First-principles data

Crystal & Symmetry & System & Method & Result \\
\hline
Hg$_2$SnBr$_6$ & P$\bar{1}$ & - & r2SCAN+rVV10 & m*$_h$ (18° off [110]) 1.3 m_e; m*$_h$ (21° off [1$\bar{1}$0]) 1.4 m_e; effective mass of holes at 16° to the ab-plane normal 4.9 m_e \\
orthorhombic-I ZrO2 & Pbca & holes & HSE06 + spin-orbit coupling & thermoelectric power at 600 K and a carrier density of 1e+18 cm⁻³ 742 μV/K; thermoelectric power at 600 K and a carrier density of 1e+19 cm⁻³ 544 μV/K; thermoelectric power at 600 K and a carrier density of 1e+20 cm⁻³ 345 μV/K; thermoelectric power at 600 K and a carrier density of 1e+21 cm⁻³ 147 μV/K \\
Hf$_4$C$_3$O & Cmmm & (110) surface, outermost layer half a plane of CO, subsurface 2 Hf & r²SCAN & surface energy 2.65 J m-2 \\
beta-Ga2O3 & C2/m & Co on Ga's site, site 4i at 0.34 0 0.19, in the growth that favours it most & r2SCAN with HSE06 band edges & charge-state +1 formation energy (E$_F$ at the VB maximum) -1.00 eV; charge-state 0 formation energy (E$_F$ at the VB maximum) 0.41 eV; charge-state -1 formation energy (E$_F$ at the VB maximum) 3.62 eV \\
Y5Mo2O12 & C2 & - & GW (G0W0@r2SCAN) & VBM splitting between the two spin channels 1.27 eV; energy separation between the spin-up and spin-down conduction band minima 0.15 eV; Z$_{VBM}$ 0.74; QP weight at the CBM 0.75 \\
Hf5In2C3 & R-3m & - & r²SCAN & 450 nm reflectance 46 %; 550 nm reflectance 48 %; 633 nm reflectance 49 %; 650 nm reflectance 49 % \\
SrMg$_2$Sb$_2$(0001)/ilmenite-type CaSnO$_3$(0001) heterojunction & - & - & r2SCAN+rVV10 with HSE06 band edges & E$_v$(SrMg$_2$Sb$_2$) - E$_v$(CaSnO$_3$) 4.55 eV; E$_c$(SrMg$_2$Sb$_2$) - E$_c$(CaSnO$_3$) 1.04 eV \\
eta-MgZn2 & P63/mmc & - & r²SCAN & phonon free energy at 50 K 29 meV atom⁻¹; phonon free energy at 100 K 25 meV atom⁻¹; phonon free energy at 200 K 5 meV atom⁻¹; phonon free energy at 298 K -25 meV atom⁻¹; phonon free energy at 600 K -162 meV atom⁻¹; phonon free energy at 1000 K -403 meV atom⁻¹ \\
alpha-cupric iodate & - & - & r²SCAN & Cu 3d electron count per atom (filled states) 9.2; occupied Cu 3d band center relative to the valence band maximum -1.84 eV; I 5p electron count per atom (filled states) 2.2; occupied I 5p band center relative to the valence band maximum -5.64 eV; O 2p electron count per atom (filled states) 4.9; occupied O 2p band center relative to the valence band maximum -3.08 eV \\
Sc$_4$InSnN$_2$ & P$\bar{6}$m2 & - & r²SCAN & 450 nm reflectance 42 %; 550 nm reflectance 50 %; 633 nm reflectance 55 %; 650 nm reflectance 56 % \\
ZrCu$_2$P$_2$ & P$\bar{3}$m1 & - & GGA-PBEsol & net spin moment 0.00 μB per atom \\
NaLi$_2$P & R3m & - & M11 & calculated E$_g$ 5.07 eV \\